{"formula": "monoclinic Ag4Sn", "sg": "C2/m", "case": "under biaxial strain of +3.6% in the (100) plane, other dimensions fixed", "xc": "GAM", "density of states within about 0.2 eV of the Fermi level [states/eV per atom]": 0.309}
{"formula": "tetragonal Zr4Ir", "sg": "I4/m", "xc": "r²SCAN", "elastic constant (C16) [GPa]": 17.1}
{"formula": "monoclinic K2Cd(SeCN)4·2H2O", "sg": "C2/c", "xc": "r2SCAN+rVV10", "electron mass (at 12° from c) [m_e]": 0.69, "electron mass (along b) [m_e]": 0.91, "electron mass (at 12° from the normal to the bc plane) [m_e]": 1.4}
{"formula": "monoclinic La6O8(O2)", "sg": "C2/m", "xc": "r²SCAN", "formation energy [eV per atom]": -3.45}
{"formula": "Nb3TiC2Ge2", "sg": "P3m1", "case": "neutral Ti-on-Nb antisite (site 2 of 3), 32-atom cell", "xc": "r2SCAN+SOC", "density of states within about 0.4 eV of the Fermi level [states/eV per atom]": 0.463}
{"formula": "cubic Co4SnS8", "sg": "F-43m", "case": "at 300 kelvin", "xc": "r²SCAN", "frequency below which heat is carried in 100 nm grains (50%) [cm-1]": 73, "frequency below which heat is carried in 100 nm grains (90%) [cm-1]": 185}
{"formula": "monoclinic Lu2Ti4O11", "sg": "C2/c", "case": "Cr substituting for Ti (CrTi), Wyckoff site 8f, x = 0.11, y = 0.02, z = 0.82, optimal growth conditions for forming this defect", "xc": "r2SCAN with HSE06 band edges", "remark": "further charges may be stable", "formation energy with Fermi level at valence band top (charge +2) [eV]": -3.44, "formation energy with Fermi level at valence band top (charge +1) [eV]": -1.88, "formation energy with Fermi level at valence band top (charge 0) [eV]": 0.28, "formation energy with Fermi level at valence band top (charge -1) [eV]": 3.10, "formation energy with Fermi level at valence band top (charge -4) [eV]": 17.94}
{"formula": "beta-USi2", "sg": "P6/mmm", "xc": "LDA", "lowest optical phonon at the zone centre (negative if imaginary) [cm⁻¹]": 192.2}
{"formula": "monoclinic SrRh2(SeO3)4", "sg": "P2/m", "xc": "r2SCAN+SOC", "undoped conductivity over relaxation time (900 K) [×10¹⁸ per Ω m s]": 0.00031}
{"formula": "Ti4Co3Cu", "sg": "Pmmm", "case": "+1.5% shear strain between [100] and [010]", "xc": "PET-OMat-S (machine-learned potential)", "lowest optical phonon at the zone centre (negative if imaginary) [cm⁻¹]": -27.96}
{"formula": "tetragonal titanium monosilicide", "sg": "P4/mmm", "xc": "LDA", "lowest optical phonon at the zone centre (negative if imaginary) [cm⁻¹]": 232.5}
{"formula": "monoclinic Ba5InBr5", "sg": "C2/m", "xc": "r2SCAN+rVV10", "permittivity at 633 nm (ε1)": 1.7, "permittivity at 633 nm (ε2)": 4.2}
{"formula": "marcasite-type RuTe2", "sg": "Pnnm", "case": "at 300 K", "xc": "r²SCAN", "lattice thermal conductivity (a) [W/(m K)]": 22, "lattice thermal conductivity (b) [W/(m K)]": 21, "lattice thermal conductivity (c) [W/(m K)]": 26}
{"formula": "C12H12NaO12Sm", "sg": "C2221", "xc": "r2SCAN+rVV10", "remark": "4f levels left out", "calculated least direct gap [eV]": 3.06}
{"formula": "Mn9Co7", "sg": "Pm-3m", "xc": "PBEsol", "electron phonon coupling lambda (carriers by spin, minority)": 0.094, "transport electron phonon coupling (carriers by spin, minority)": 0.10}
{"formula": "triclinic tribarium tungstate", "sg": "P1", "xc": "r²SCAN", "bulk modulus [GPa]": 95}